Task: estimate the r2SCAN meta-GGA result for SnGa2Zn [Cmcm, No. 63].
Answer: magnitude of the Ga quadrupole coupling constant 12.4 MHz, position of the highest-frequency peak in the gallium NQR spectrum 6.35 MHz, V_zz(Sn) 1.00 ×10²¹ V/m² and Sn-site field-gradient asymmetry parameter 0.08

Q: What does r2SCAN meta-GGA give for K2CdPt2O6 [C2/m]?
A: The stiffness coefficient c46 is 12.4 GPa.

Task: estimate the PET-MAD-S 1.6 (machine-learned potential) result for Cs2CdCl3I [I4mm].
Answer: lowest zone-center optical phonon frequency (negative if imaginary) 36.48 cm⁻¹

Task: estimate the r²SCAN+rVV10 result for ottemannite Sn2S3 [Pnma] (-1.5% biaxial strain in the (001) plane).
Answer: strain energy per atom 2.506 meV per atom and avg. in-plane stress (+ = tension) -1.144 GPa

Q: What does HSE06 hybrid DFT give for Ga2NbTiAs2 [P4mm, No. 99] (remark: without LO-TO splitting)?
A: The highest phonon wavenumber at q = 0 (without LO–TO splitting) is 276 cm⁻¹.

Q: What does r2SCAN meta-GGA give for metamunirite (sodium metavanadate)?
A: The density is 2.97 g/cm^3, the signed distance to the hull of all other phases (positive above) is 9 meV per atom and the atomisation energy per atom is 5.34 eV atom⁻¹.
In the lab, it shows a density of 2.92 g/cm³ (β, metamunirite, calculated from unit cell, X-ray).

Q: What does r2SCAN meta-GGA give for Ta3Se4 [C2/m]?
A: The average Ta Bader charge is 1.32 e and the average Se Bader charge is -0.99 e.

Q: What does r2SCAN meta-GGA give for Ru5MnZr6 [Immm, No. 71]?
A: The intraband plasma frequency is 4.60 eV, the Fermi velocity v_F (rms) is 7.33 ×10⁵ m/s, the ρ·λ is 17.8 ×10⁻¹⁶ Ω m², the minimum plasma frequency is 4.53 eV, the ω_p,max is 4.69 eV and the best-axis ρλ is 17.1 ×10⁻¹⁶ Ω m².

Q: What does r²SCAN+rVV10 give for CsBi [P212121]?
A: The shear modulus is 4 GPa and the elastic modulus (E) is 12 GPa.

Task: estimate the HSE06 hybrid DFT result for PdY7Br12 [R-3, No. 148].
Answer: theoretical min. direct gap 0.61 eV

Task: estimate the r2SCAN meta-GGA result for SnZn2Sc5 [I4/mcm, No. 140].
Answer: average Bader volume of Sc 14.0 Å^3, average Bader volume of Zn 28.6 Å^3 and average Bader volume of Sn 40.5 Å^3

Q: What does HSE06 hybrid DFT give for a N_i center in wurtzite zinc oxide (remark: further charges may be stable)?
A: The (+3/+1) CTL above the VBM is 0.25 eV, the (+3/+1) CTL below the CBM is 2.27 eV, the (+1/0) CTL above the VBM is 1.93 eV and the (+1/0) CTL below the CBM is 0.60 eV.